Computed values

Compound  Symmetry  Functional  Result
tetragonal Y2Pd3ZnSi4  P-4m2  DFT (PBEsol)  conventional cell volume (10 atoms) 167.3 Å³; volume per atom 16.73 Å³
Mg2Zr5O12  P-1  r2SCAN+rVV10  cell volume 221.0 Å³; number of formula units Z 1
tetragonal CuZn2AlS4  I-42m  HSE06 hybrid DFT  volume of the unit cell 309.1 Å³; number of formula units Z 2
monoclinic MnVOF5·4H2O  P21  r2SCAN+U+rVV10  cell volume 364.0 Å³; number of atoms in the cell 40
monoclinic TaV2C  C2/m  r2SCAN meta-GGA  unit cell volume (16 atoms) 203.8 Å³
WMoSi4  C2/m  PET-MAD-S 1.6 (machine-learned potential)  unit cell volume 159.7 Å³; number of atoms in the cell 12; volume per atom 13.31 Å³
AgHg2AlSe3S  Cm  DFT-LDA  unit cell volume (16 atoms) 397.8 Å³; volume per atom 24.86 Å³
tetragonal Zr4Ir4FeCoNi2Al4  I-42m  DFT (PBEsol)  conventional cell volume (Z = 2) 473.3 Å³
cubic ScLi4Sn  F-43m  DFT (PBEsol)  unit cell volume 420.2 Å³; number of atoms in the cell 24; volume per atom 17.51 Å³
HfV3C3Si  R3m  DFT (PBEsol)  cell volume V (hexagonal axes, 24 atoms) 263.1 Å³
tetragonal Ta2Si  I4/mcm  DFT (PBEsol)  cell volume (Z = 4) 189.7 Å³
CaMg2N2  P-3m1  PET-OMAD-S (machine-learned potential)  cell volume V (Z = 1) 65.21 Å³
orthorhombic BaYCrO4  Pnma  PBE+U  cell volume 387.0 Å³; number of formula units Z 4
3C-SiC  -  PBEsol+D3(BJ)  cell volume V (8 atoms) 81.88 Å³
tetragonal RbAg5Se3  P4/nbm  r2SCAN meta-GGA  unit cell volume 412.6 Å³; number of formula units Z 2
orthorhombic GeSnO4  Cmmm  SevenNet-0 (machine-learned potential)  unit cell volume (12 atoms) 133.8 Å³
zinc blende GaP  F-43m  DFT (PBE)  unit cell volume 166.6 Å³; number of atoms in the cell 8
orthorhombic Li2TiTeO6  Pnn2  r2SCAN meta-GGA  unit cell volume 209.0 Å³; number of formula units Z 2
tetragonal HfFe3Ag2As4  P4/nmm  r2SCAN+rVV10  unit cell volume (Z = 2) 321.8 Å³
InB4Sb5  R3m  DFT (PBE)  volume of the conventional unit cell (hexagonal axes) 656.9 Å³; number of atoms in the cell 30
rhombohedral Cu4SnP10  R3m  DFT-LDA  volume of the unit cell (hexagonal axes, 45 atoms) 770.1 Å³
YPtSi  Pnma  r2SCAN meta-GGA  conventional cell volume 223.4 Å³; number of atoms in the cell 12; volume per atom 18.62 Å³
monoclinic YAg2F6  C2/m  r2SCAN meta-GGA  unit-cell volume 281.5 Å³; number of atoms in the cell 18
triclinic Ga5IrSi3O15  P-1  HSE06 hybrid DFT  unit cell volume (Z = 2) 553.4 Å³